With GGA-PBE, we obtain for the (001) surface of KHf2Se4 [P2/m] (another cut) a specific surface energy of 0.35 J/m^2.
Calculations on the (110) facet of tetragonal PtBaSi<sub>3</sub> [I4mm] (terminated at a different atomic plane) with GGA-PBE yield a specific surface energy of 0.85 J/m^2.
Calculations on the (010) facet of orthorhombic Sn<sub>2</sub>CuAu [Pnnm] (3.6 Å thin film) with rev-vdW-DF2 (remark: doubtful: it includes the strain energy of another functional's geometry) yield a specific surface energy of 0.68 J/m^2.
With r²SCAN+rVV10, we obtain for the (0001) surface of TlHfSeS [P3m1] a specific surface energy of 0.30 J/m^2.
With GGA-PBE, we obtain for the (001) facet of tetragonal La<sub>4</sub>BaSb<sub>2</sub> [P4/mmm] a specific surface energy of 0.34 J/m^2.
Calculations on the (111) surface of L12 TiPt3 [Pm-3m] (6.8 Å film) with GGA-PBEsol yield a specific surface energy of 2.11 J/m^2.
Calculations on the (100) surface of K4OBr2 [I4/mmm] with rev-vdW-DF2 yield a specific surface energy of 0.24 J/m^2.
Calculations on the (100) facet of tetragonal Al<sub>2</sub>Au<sub>2</sub>Pr [P4/nmm] (4.4 Å thin film) with GGA-PBEsol yield a specific surface energy of 1.26 J/m^2.
With r2SCAN meta-GGA, we obtain for the (10-11) facet of hexagonal RhB [P6<sub>3</sub>/mmc] a specific surface energy of 2.03 J/m^2.
Calculations on the (110) surface of NaBi [P4/mmm] (4.8 Å film) with MACE-MPA-0 (machine-learned potential) yield a specific surface energy of 0.24 J/m^2.
Calculations on the (112) facet of ε-ZrH<sub>2</sub> [I4/mmm] with r²SCAN+rVV10 yield a specific surface energy of 1.88 J/m^2.
Calculations on the (310) surface of La4Lu [I4/m] with r²SCAN+rVV10 yield a specific surface energy of 0.95 J/m^2.